* LaBC (space group I4mm): r2SCAN+SOC (remark: doubtful: it includes the strain energy of another functional's geometry) energy relative to the composition-weighted average of LaC2 and LaB2 in their I4/mmm forms -39.25 meV atom⁻¹